Calculated properties

When Cu2Be2GeO5 (Ibam) is calculated with PET-MAD, harmonic, on a structure that the potential relaxed and DFT didn't, the lowest Γ-point optical phonon frequency from a machine-learned potential (negative if imaginary) is 51 1/cm, the highest Γ-point phonon frequency without LO-TO splitting (machine-learning potential) is 888 1/cm, the lowest cell-doubling zone-boundary phonon frequency (MLIP, imaginary modes shown as negative) is 19 1/cm, the MLIP minimum phonon frequency ω_min (negative if imaginary, otherwise 0) is 0 1/cm, the highest phonon frequency from a machine-learned interatomic potential is 896 1/cm and the average vibrational frequency calculated with a machine-learned force field is 454 1/cm.